| Formula | Space group | System | Functional | Remark | Result |
|---|---|---|---|---|---|
| tetragonal NaMnP | P4/nmm, No. 129 | - | r2SCAN meta-GGA | - | zz component of the Na electric-field-gradient tensor in its principal axis system -0.41 ×10²¹ V/m²; Na quadrupolar asymmetry parameter η<sub>Q</sub> 0.00; magnitude of the Na quadrupole coupling constant 1.04 MHz; highest-frequency Na NQR line 0.518 MHz; zz component of the Mn electric-field-gradient tensor in its principal axis system 2.56 ×10²¹ V/m²; Mn quadrupolar asymmetry parameter η<sub>Q</sub> 0.00 |
| triclinic ordered GeSe<sub>0.875</sub>S<sub>0.125</sub> | P-1, No. 2 | Ge monovacancy (V<sub>Ge</sub>), on the 2i (0.33, 0.73, 0.63) site | HSE06 hybrid DFT | - | transition level ε(2+/0) measured from the VBM 0.04 eV; transition level ε(2+/0) measured down from the CBM 1.39 eV; transition level ε(0/−) measured from the VBM 0.04 eV; transition level ε(0/−) measured down from the CBM 1.39 eV; transition level ε(−/2−) measured from the VBM 0.18 eV; transition level ε(−/2−) measured down from the CBM 1.25 eV |
| TlTmSe2 | R-3m | - | r²SCAN+rVV10 | - | C<sub>11</sub> 87.7 GPa; C<sub>12</sub> 23.9 GPa; C<sub>13</sub> 31.5 GPa; C<sub>33</sub> 84.6 GPa; C<sub>44</sub> 31.4 GPa; C<sub>14</sub> 12.6 GPa |
| monoclinic Ba<sub>8</sub>AgAu<sub>2</sub>P | P2/m, No. 10 | - | r2SCAN meta-GGA | - | NN Ba–P separation 3.18 Å; NN Ba–Au separation 3.27 Å; NN Ba–Ag separation 3.37 Å |
| monoclinic HfO2 | P21/c | C on O's site next to a vacancy of O | HSE06 hybrid DFT | - | binding energy E<sub>b</sub> ((C<sub>O</sub>–V<sub>O</sub>)<sup>••••</sup> from C<sub>O</sub><sup>••</sup> + V<sub>O</sub><sup>••</sup>, > 0 is attractive) 0.24 eV; binding energy E<sub>b</sub> ((C<sub>O</sub>–V<sub>O</sub>)<sup>×</sup> from C<sub>O</sub>′′ + V<sub>O</sub><sup>••</sup>, > 0 is attractive) 2.00 eV; binding energy E<sub>b</sub> ((C<sub>O</sub>–V<sub>O</sub>)′ from C<sub>O</sub>′′ + V<sub>O</sub><sup>•</sup>, > 0 is attractive) 1.10 eV; binding energy E<sub>b</sub> ((C<sub>O</sub>–V<sub>O</sub>)′′ from C<sub>O</sub>′′ + V<sub>O</sub><sup>×</sup>, > 0 is attractive) 0.29 eV |
| Dion–Jacobson CsBiNb2O7 | - | - | r2SCAN meta-GGA | - | electronic dielectric constant 4.50; phonon contribution to the static permittivity 20.2; optical index n 2.12; Δn 0.186; below-bandgap Fresnel reflectance 0.129; electronic dipole polarizability 22.1 Å³ per formula unit |
| trigonal Cs<sub>2</sub>PtC<sub>2</sub> | P-3m1, No. 164 | holes | r²SCAN+SOC | The undoped crystal's own electrons and holes change the coefficient by 10 μV/K or more up to 10¹⁸ per cm³ at 900 K, and the second set's often at heavier doping and lower temperature too. Those values hang on the gap, and on giving electrons and holes the same relaxation time. r2SCAN usually makes a gap too narrow. HSE06 gives these bands a gap of 1.53 eV | Seebeck coefficient (1e+18 cm⁻³ doping, 300 K) 674 μV/K; Seebeck coefficient (1e+19 cm⁻³ doping, 300 K) 475 μV/K; Seebeck coefficient (1e+20 cm⁻³ doping, 300 K) 276 μV/K; Seebeck coefficient (1e+21 cm⁻³ doping, 300 K) 68 μV/K |
| hexagonal NbVCP | P6<sub>3</sub>mc, No. 186 | - | r2SCAN meta-GGA | - | shear modulus 152 GPa; elastic modulus 375 GPa; ν 0.23; density 6.28 g/cm^3; B 232 GPa; universal elastic anisotropy index 0.33 |
| tetragonal Sc<sub>3</sub>Ir<sub>2</sub>Au | P4/mmm, No. 123 | - | r2SCAN meta-GGA | - | wavelength of the reflectance dip 410 nm; R at the reflectance dip 31 % |
| orthorhombic Ca<sub>2</sub>TiO<sub>4</sub> | Fddd, No. 70 | for T = 600 K | r2SCAN meta-GGA | - | median phonon mean free path for heat conduction 9.1 nm; median speed of heat-carrying phonons 3.5 km s⁻¹; median relaxation time τ of the heat carriers 2.2 ps |
| FeMo2Se4 | P-1 | - | r2SCAN meta-GGA | - | splitting of the top two valence bands 0.12 eV |
| RbSrBr3 | Cmcm | - | r2SCAN meta-GGA | - | shear modulus 8 GPa; elastic modulus 20 GPa |
| vertical MoSi<sub>2</sub>N<sub>4</sub>/BiTeI heterostructure of monolayers | - | - | HSE06 with r²SCAN's spin-orbit shift | - | calculated energy gap of MoSi<sub>2</sub>N<sub>4</sub> 2.40 eV |
| tetragonal Mg<sub>6</sub>RhPd | I4/mmm, No. 139 | - | r2SCAN meta-GGA | - | wavelength of the reflectance dip 600 nm; R at the reflectance dip 61 % |
| Zn2ScPd2 | C2/m | on the lattice of Mg2ScPd2 | MACE-MPA-0 (machine-learned potential) | - | lowest ω<sub>opt</sub>(Γ) (< 0 if imaginary) 46.90 cm⁻¹ |
| tetragonal Fe<sub>2</sub>ZrSi<sub>2</sub> | I4/mmm, No. 139 | - | PET-OMat-S (machine-learned potential) | - | V/N 13.8 Å³/atom |
| tetragonal TiPt<sub>12</sub>In<sub>3</sub> | P4/mmm, No. 123 | - | r2SCAN meta-GGA | - | ε<sub>2</sub> at 3 eV excluding the intraband (Drude) term 19; ε<sub>2</sub> at 5 eV excluding the intraband (Drude) term 6.6 |
| monoclinic AgTeO<sub>3</sub> | P2<sub>1</sub>/m, No. 11 | - | r2SCAN meta-GGA | - | V/N 13.8 Å³/atom |
| orthorhombic YCoGa<sub>3</sub>Ge | Cmcm, No. 63 | element: Ga | r²SCAN, harmonic | - | r2SCAN wavenumber of the lowest Γ-point optical phonon (negative when imaginary) 74 cm⁻¹; ω<sub>max</sub>(Γ) (r2SCAN, no LO-TO splitting) 312 cm⁻¹; softest cell-doubling zone-boundary phonon in r2SCAN (imaginary frequencies given as negative) 44 cm⁻¹; largest-magnitude imaginary frequency in the r2SCAN phonon spectrum (shown as negative, 0 if none) 0 cm⁻¹; phonon cutoff frequency from r2SCAN 312 cm⁻¹; phonon DOS centroid (r2SCAN) 155 cm⁻¹ |
| magnesium monoxide | - | Li<sub>i</sub> migration, rock-salt, charge state +1 | HSE06 hybrid DFT | this method missed its lab check | three-dimensional diffusion barrier 1.42 eV |
| orthorhombic Fe<sub>3</sub>Co | Imma, No. 74 | - | r2SCAN meta-GGA | - | d(log moment)/d(log volume) 0.45 |
| orthorhombic Hf<sub>2</sub>MoN | Immm, No. 71 | - | HSE06 hybrid DFT | without LO-TO splitting | maximum zone-center phonon frequency (no LO-TO splitting) 750 cm⁻¹ |
| Cu2ZnGeTe3S | Cm | Al on Zn's site, in the growth that favours it most | r²SCAN+rVV10 with HSE06 band edges | - | defect formation energy at the valence band maximum (q = +1) 0.58 eV; defect formation energy at the valence band maximum (q = 0) 1.05 eV |
| triclinic KMg<sub>2</sub>FeAlSi<sub>3</sub>O<sub>12</sub> | P1, No. 1 | - | r²SCAN+U | - | mean Bader effective charge Q<sub>B</sub> of K 0.90 e; mean Bader effective charge Q<sub>B</sub> of Mg 1.76 e; mean Bader effective charge Q<sub>B</sub> of Fe 1.96 e; mean Bader effective charge Q<sub>B</sub> of Al 2.58 e; mean Bader effective charge Q<sub>B</sub> of Si 3.34 e; mean Bader effective charge Q<sub>B</sub> of O -1.58 e |
| monoclinic CaMnGe<sub>2</sub>O<sub>6</sub> | C2/c, No. 15 | for T = 300 K | r²SCAN+U | - | third- to second-order force ratio F<sub>3</sub>/F<sub>2</sub> in percent at classical thermal displacements 16; four-phonon share of heat-carrying phonon scattering in per cent 9; percentage of κ<sub>lat</sub> carried by phonon coherences 12 |
| CoMn2Br6 | Pnnm | (010) surface | r²SCAN+rVV10 | - | surface energy 0.28 J/m^2 |
| monoclinic K<sub>2</sub>TlGdI<sub>6</sub> | C2, No. 5 | - | r²SCAN+rVV10 | - | shear modulus 3.6 GPa; elastic modulus 9.6 GPa; ν 0.33; density 4.35 g/cm^3; B 8.7 GPa; universal elastic anisotropy index 1.9 |
| monoclinic SrCa<sub>2</sub>SnSe<sub>4</sub> | P2/m, No. 10 | - | r²SCAN+rVV10 and r²SCAN | - | hole Fröhlich coupling constant 2.64; hole polaron binding energy 59 meV; hole-polaron mass m<sub>pol</sub> 1.3 m₀; mean longitudinal optical phonon energy 21 meV |
| orthorhombic ordered Hf<sub>0.5</sub>Zr<sub>0.5</sub>Ge | Pmc2<sub>1</sub>, No. 26 | - | r2SCAN meta-GGA | - | mean Bader effective charge Q<sub>B</sub> of Hf 1.38 e; mean Bader effective charge Q<sub>B</sub> of Zr 1.37 e; mean Bader effective charge Q<sub>B</sub> of Ge -1.38 e |
| rhombohedral Fe(H<sub>2</sub>PO<sub>4</sub>)<sub>3</sub> | R-3c, No. 167 | - | r²SCAN+U | - | shear modulus 17.4 GPa; elastic modulus 45.6 GPa; ν 0.31; density 2.14 g/cm^3; B 40.0 GPa; universal elastic anisotropy index 2.5 |
| C11H9F2N3O | P-1 | - | r²SCAN+rVV10 | - | E above hull 327 meV/atom; crystal binding energy relative to isolated atoms 5.03 eV per atom; density 1.59 g/cm^3 |
| HfSnO4 | I-4m2 | - | revTPSS | - | formation energy from the elements -2.61 eV per atom |